{"formula": "Al4 Rh5 Ti1", "sg": "P4/mmm, no. 123", "xc": "r²SCAN", "energy of formation [eV per atom]": -1.10}
{"formula": "Rh1 Ti2 Zr1", "sg": "Cmcm, no. 63", "xc": "GGA-PBEsol", "energy of formation [eV per atom]": -0.37}
{"formula": "Au1 In4 Ni2", "sg": "R3̄m, no. 166", "xc": "AM05", "remark": "doubtful: it includes the strain energy of another functional's geometry", "energy of formation [eV per atom]": -0.13}
{"formula": "B2 C1 Ni1 Rh1 Y1", "sg": "I4̄m2, no. 119", "xc": "r²SCAN", "energy of formation [eV per atom]": -0.67}
{"formula": "C3 N6 Sc1 Y1", "sg": "Cm, no. 8", "case": "1/1 SL", "xc": "mBEEF", "remark": "doubtful: it includes the strain energy of another functional's geometry", "energy of formation [eV per atom]": -0.89}
{"formula": "Li3La3Bi4", "sg": "I-43d", "xc": "r²SCAN", "energy of formation [eV per atom]": -0.88}
{"formula": "Ge1 Sr2 Te4", "sg": "Ama2, no. 40", "xc": "r2SCAN+rVV10", "energy of formation [eV per atom]": -1.15}
{"formula": "S5 V2 Zr1", "sg": "P1̄, no. 2", "xc": "r2SCAN+rVV10", "energy of formation [eV per atom]": -1.40}
{"formula": "Al5 Fe4 Ir1", "sg": "P4/mmm, no. 123", "xc": "PET-OMat-S (machine-learned potential)", "energy of formation [eV per atom]": -0.46}
{"formula": "Fe1 Ir1 Rh6", "sg": "P3̄m1, no. 164", "xc": "MACE-MPA-0 (machine-learned potential)", "energy of formation [eV per atom]": -0.02}
{"formula": "VW2Mo5", "sg": "I4/mmm", "xc": "r²SCAN", "energy of formation [eV per atom]": -0.06}
{"formula": "orthorhombic barium orthosilicate", "experiment": "formation enthalpy -549.03 kcal/mol (298 K)", "xc": "BLYP", "energy of formation [eV per atom]": -3.07}
{"formula": "Ag3 F7 Ni1", "sg": "C2/m, no. 12", "xc": "r2SCAN+U", "energy of formation [eV per atom]": -1.52}
{"formula": "C14H16Cl2PtS2", "sg": "P-1", "xc": "r2SCAN+rVV10", "energy of formation [eV per atom]": -0.11}
{"formula": "Heusler Ni₂TaAl", "xc": "RPBE", "energy of formation [eV per atom]": -0.45}
{"formula": "H2 I2 Pa1", "sg": "R3̄m, no. 166", "xc": "r2SCAN+rVV10", "energy of formation [eV per atom]": -0.87}